Calculated properties

Task: estimate the HSE06 result for Rb<sub>3</sub>Cd<sub>2</sub>SbO<sub>6</sub> [C2/m].
Answer: calculated least direct gap 3.42 eV, calculated band gap with spin-orbit coupling 3.24 eV and calculated least direct gap with spin-orbit coupling 3.42 eV

Q: What does r2SCAN+rVV10 give for the YSi<sub>2</sub> (10-11) (P6/mmm)/Nb<sub>3</sub>Sn (100) (Pm-3n) interface?
A: The work of separation is 3.17 J/m², the shortest distance across is 2.48 Å and the contact potential is 0.48 eV.

Q: What does the study of adsorption in HSE06+D4 (starting from r2SCAN's structures) give for the (041) surface of YCoB4 [Pbam]?
A: The adsorption energy of O by HSE06+D4 is -1.56 eV, the adsorption energy of S by HSE06+D4 is -2.30 eV and the adsorption energy of O less that of S by HSE06+D4 is 0.742 eV.

Task: estimate the Eliashberg theory (on r2SCAN's linear response, with PBEsol's spin-orbit correction) result for CsTi3Bi5 [P6/mmm].
Answer: product of λ and the phonons' mean square energy in r2SCAN, with any correction for spin-orbit coupling 145 meV² and logarithmic mean energy of the phonons that couple in r2SCAN, with any correction for spin-orbit coupling 12.0 meV

Q: What does r²SCAN give for MgZn4Al [F-43m]?
A: The formation energy is 0.00 eV/atom.

Q: What does r²SCAN give for La<sub>2</sub>Au<sub>4</sub>Zn<sub>3</sub>In [P-4m2]?
A: The formation energy is -0.63 eV/atom.

Task: estimate the r2SCAN with HSE06's shift result for Ge<sub>0.61</sub>Ti<sub>0.39</sub>O<sub>x</sub> glass (remark: a learned potential made the glass).
Answer: calculated Tauc gap 4.633 eV and refractive index at 633 nm 1.869

Task: estimate the r²SCAN result for K<sub>5</sub>PPo [P4/mmm].
Answer: r2SCAN gap without the coupling 0.63 eV

Q: What does r2SCAN+U give for iron(II) titanate (FeTiO<sub>3</sub>) [Cc]?
A: The mean Bader basin volume (Fe) is 9.4 Å³, the mean Bader basin volume (Ti) is 7.0 Å³ and the mean Bader basin volume (O) is 12.1 Å³.

Task: estimate the r²SCAN result for Sr<sub>8</sub>In [I4/mmm].
Answer: mean Bader basin volume (Sr) 44.9 Å³ and mean Bader basin volume (In) 78.4 Å³

Q: What does WC give for LaAu<sub>2</sub>Zn<sub>2</sub> [I4/mmm]?
A: The formation energy is -0.56 eV/atom.

Q: What does r2SCAN+SOC give for the (110) facet of Sc<sub>2</sub>Au<sub>3</sub>Ag [P4mm] (7.4 Å thick)?
A: The work function is 4.15 eV.

Q: What does DD-r2SCANH give for Al<sub>3</sub>ScO<sub>6</sub> [R-3]?
A: The calculated smallest direct gap is 7.600 eV.

Task: estimate the PET-MAD-S 1.6 (machine-learned potential) result for La<sub>2</sub>In<sub>3</sub>Ge [Pmm2].
Answer: lowest optical phonon at the zone centre (negative if imaginary) -33.65 cm⁻¹

Q: What does HSE06 with spin–orbit coupling give for holes in Ca<sub>3</sub>GeN<sub>3</sub> [R-3]?
A: The Seebeck coefficient at 300 K (doping 1e+18 per cm³) is 616 μV/K, the Seebeck coefficient at 300 K (doping 1e+19 per cm³) is 419 μV/K, the Seebeck coefficient at 300 K (doping 1e+20 per cm³) is 227 μV/K and the Seebeck coefficient at 300 K (doping 1e+21 per cm³) is 77 μV/K.

Q: What does HSE06 give for Sn on Al's site in α-Al2O3 [R-3c]?
A: The transition level above valence band (+1/-1) is 5.82 eV and the transition level below conduction band (+1/-1) is 2.28 eV.

Task: estimate the HSE06 result for S on N's site in NaLiB2N2H10 [P-1] (site 2i at 0.11 0.76 0.14).
Answer: transition level above valence band (+1/-1) 3.92 eV and transition level below conduction band (+1/-1) 1.64 eV

Q: What does r²SCAN give for MnIr<sub>3</sub>Al<sub>2</sub> [P-3m1] (P = 20 GPa)?
A: The magnetic moment is 0.69 μB/atom.

Q: What does r²SCAN give for TbNiSi2 [Cmcm]?
A: The colour CIELAB (L*) is 75, the colour CIELAB (a*) is 0.00, the colour CIELAB (b*) is 3 and the colour CIELAB (C*) is 3.

Task: estimate the r²SCAN result for V<sub>2</sub>RuB<sub>2</sub> [Cmmm].
Answer: elastic constant (C11) 557 GPa, elastic constant (C12) 151 GPa, elastic constant (C13) 178 GPa, elastic constant (C22) 600 GPa, elastic constant (C23) 175 GPa and elastic constant (C33) 480 GPa

Task: estimate the Boltzmann equation in r2SCAN+U result for copper(I) sulfate (Cu<sub>2</sub>SO<sub>4</sub>) [Fddd] (temperature: 300).
Answer: mean width of the phonons, as a share of their frequency, at 300 K by the Boltzmann equation in r2SCAN+U 18.34 %

Q: What does PBEsol give for zinc-blende SiGe [F-43m]?
A: The calculated widest gap near the Fermi level is 0.457 eV and the calculated gap between filled and empty levels is 0.457 eV.
Measurements on Si0.5Ge0.5 (alloy, amorphous) find an optical gap of 1.45 eV (film, hydrogenated a-Si,Ge:H, about 50 at.% Ge, glow discharge, Tauc plot).

Q: What does HSE06 give for Rb<sub>4</sub>ZnP<sub>2</sub> [R-3m]?
A: The calculated smallest direct gap is 1.521 eV, the hole mass (harmonic mean over directions) is 1.942 m_e, the shear modulus (Hill average) is 7.32 GPa, the Young's modulus (Hill average) is 19.00 GPa, the elastic constant C11 is 27.63 GPa and the elastic constant C12 is 10.11 GPa.

Task: estimate the r²SCAN result for NbV<sub>2</sub>Mo [Pmma].
Answer: unscreened plasma energy of free electrons 5.80 eV, least unscreened plasma energy over polarisations 4.16 eV, lowest plasmon 10.95 eV, plasmonic quality −ε1/ε2 at 633 nm 0.18, sunlight absorbed by an opaque piece 33 % and daylight through a 10 nm film 16 %

Task: estimate the r²SCAN result for Sc5PdNi4 [P4/mmm].
Answer: density of states within about 0.4 eV of the Fermi level 0.640 states/eV per atom

Task: estimate the dielectric-dependent PBE0 result for amorphous InTaO4 on GaN (remark: a learned potential made the glass).
Answer: calculated insulator gap 4.713 eV

Q: What does r²SCAN give for barium lutetium tantalate (Ba<sub>2</sub>LuTaO<sub>6</sub>) [Fm-3m] (remark: has imaginary modes)?
A: The highest polar longitudinal frequency is 693 cm-1.

Q: What does G₀W₀@r2SCAN (with r2SCAN's spin-orbit coupling added) give for GaAlN2 [P3m1]?
A: The calculated least direct gap by G0W0 with spin-orbit coupling is 4.74 eV and the calculated excess of the least direct gap over the band gap by G0W0 with spin-orbit coupling is 0.00 eV.

Q: What does r2SCAN, intrinsic part, bands filled at 300 K give for Ta<sub>16</sub>CuGa<sub>7</sub>C<sub>4</sub> [R3m]?
A: The spin Hall conductivity in r2SCAN is -1067 ħ/e S/cm and the spin Hall conductivity in r2SCAN with the spin along its own flow is 87 ħ/e S/cm.

Q: What does r²SCAN give for NiIrZn2 [P4/mmm]?
A: The electron phonon coupling lambda is 0.11, the three lowest branches share of lambda is 54 %, the superconducting temperature is 0.00 K, the superconducting temperature anisotropic is 0.00 K, the Sommerfeld coefficient with phonon enhancement is 2.9 mJ/(K² mol of formula units) and the states of both spins at Fermi level is 0.28 per eV per atom.

Q: What does r²SCAN give for Zn<sub>3</sub>MnVN<sub>4</sub> [P-4] (remark: the magnetic order is undecided)?
A: The magnetic moment is 0.00 μB/atom.

Q: What does HSE06 with spin–orbit coupling give for electrons in Cu<sub>2</sub>MgSiSe<sub>2</sub>S<sub>2</sub> [C2]?
A: The highest power factor over relaxation time (300 K) is 4.8 ×10¹⁰ W/(m K² s), the highest power factor over relaxation time (600 K) is 21 ×10¹⁰ W/(m K² s) and the highest power factor over relaxation time (900 K) is 47 ×10¹⁰ W/(m K² s).